At the r2SCAN+rVV10 level, YBiTe3 (R-3m) shows a conventional cell volume (hexagonal axes, 30 atoms) of 1048 Å³ and a volume per atom of 34.95 Å³.

According to PET-OMAD-S (machine-learned potential), Cs3ScBr6 (Fm-3m) has a conventional cell volume of 1671 Å³ and a number of formula units Z of 4.

At the GGA-PBEsol level, KLaTi2O6 (I-42m) shows a conventional cell volume of 233.5 Å³ and a number of formula units Z of 2.

At the HSE level, CsRb3Gd4O8 (R-3m) shows a conventional cell volume (hexagonal axes) of 871.1 Å³ and a number of formula units Z of 3.

At the r²SCAN level, Ti6Nb5Au (Immm) shows a conventional cell volume (Z = 2) of 413.5 Å³.

According to MACE-MPA-0 (machine-learned potential), HfFe2Al (Immm) has a conventional cell volume (8 atoms) of 109.3 Å³.

At the HSE06+D3 level, K2ZrO3 (Cmc21) shows a conventional cell volume of 410.6 Å³, a number of atoms in the cell of 24 and a volume per atom of 17.11 Å³.

At the GGA-PBE level, K6Na3MnBi4 (P63/mmc) shows a conventional cell volume (28 atoms) of 1032 Å³.

At the r²SCAN level, WReB8 (P-6m2) shows a conventional cell volume of 81.20 Å³, a number of formula units Z of 1 and a volume per atom of 8.120 Å³.

According to r²SCAN, YHfZr2N4 (R3m) has a conventional cell volume (hexagonal axes) of 299.0 Å³ and a number of atoms in the cell of 24.

At the CHGNet 0.3.0 (machine-learned potential) level, Al2PAs (P-4m2) shows a conventional cell volume of 176.6 Å³ and a number of formula units Z of 2.

At the r²SCAN level, Ag2Cu2BiSb (P-4m2) shows a conventional cell volume of 121.4 Å³, a number of formula units Z of 1 and a volume per atom of 20.23 Å³.

At the PBEsol+D3(BJ) level, CsICl6 (R-3) shows a conventional cell volume (hexagonal axes, Z = 3) of 669.1 Å³.

According to r2SCAN+rVV10, Hf2(CN2)N2 (P-3m1) has a conventional cell volume of 85.33 Å³ and a number of formula units Z of 1.

According to optB88-vdW, VGe2 (Fddd) has a conventional cell volume (Z = 8) of 358.8 Å³.

According to r2SCAN+rVV10, NbCo2 (I4/mmm) has a conventional cell volume of 80.04 Å³ and a number of atoms in the cell of 6.

According to PET-OMAD-S (machine-learned potential), MgCd3Hg2Te6 (P3m1) has a conventional cell volume (Z = 1) of 410.8 Å³ and a volume per atom of 34.23 Å³.

According to GGA-PBE, CuSO4 (I-4) has a conventional cell volume of 167.1 Å³ and a number of formula units Z of 2.

At the r²SCAN level, Cu3SeS2 (P-3m1) shows a conventional cell volume of 212.2 Å³ and a number of atoms in the cell of 12.

At the HISS level, Y3Cd4Al2 (C2/m) shows a conventional cell volume of 423.0 Å³, a number of formula units Z of 2 and a volume per atom of 23.50 Å³.

At the SOGGA11 level, K2NaAuO (P4/mmm) shows a conventional cell volume of 164.8 Å³, a number of atoms in the cell of 5 and a volume per atom of 32.97 Å³.

According to HSEsol, V3MoC4 (P4/mmm) has a conventional cell volume (8 atoms) of 71.49 Å³ and a volume per atom of 8.936 Å³.

According to r2SCAN+rVV10, LiSrP (P63/mmc) has a conventional cell volume (6 atoms) of 131.9 Å³.

According to r2SCAN+U, CsMo3O8 (P-3m1) has a conventional cell volume of 237.7 Å³ and a number of formula units Z of 1.